crystal; symmetry; functional; result
Ca3Mg2Te5; P63/mmc, no. 194; r²SCAN+rVV10; "conventional cell volume 591.2 Å³; number of atoms in the cell 20; volume per atom 29.56 Å³"
LaYAgAl; F-43m, no. 216; DFT-r2SCAN; cell volume (16 atoms) 420.2 Å³
Ta2Co3Al; Cmmm, no. 65; MACE-MPA-0 (machine-learned potential); cell volume V (12 atoms) 161.7 Å³
TiMoAl6; P4/mmm, no. 123; DFT-r2SCAN; "cell volume V 121.1 Å³; number of atoms in the cell 8; volume per atom 15.14 Å³"
SbNO; P21/c; PET-OMat-S (machine-learned potential); "unit cell volume (Z = 4) 147.0 Å³; volume per atom 12.25 Å³"
L12 Cu3Al; -; DFT-PBEsol; volume of the conventional unit cell (Z = 1) 47.79 Å³
PdPt2Sb2; R-3m; MS1; cell volume (hexagonal axes, 15 atoms) 291.6 Å³
TiPdNiAl; P-6m2, no. 187; DFT-PBEsol; volume of the conventional unit cell (Z = 2) 114.0 Å³
titanium dioxide (TiO2); P6222, no. 180; PET-OMat-S (machine-learned potential); "cell volume 182.1 Å³; number of atoms in the cell 9"
KLi7O4; P-43m, no. 215; DFT-HSE06; "unit-cell volume 118.5 Å³; number of formula units Z 1; volume per atom 9.874 Å³"
bismuth (Bi); I41/amd, no. 141; vdW-DF; "volume of the conventional unit cell 146.6 Å³; number of atoms in the cell 4"
Mo6Cr7; R-3m, no. 166; MACE-MPA-0 (machine-learned potential); "unit-cell volume (hexagonal axes) 533.6 Å³; number of formula units Z 3"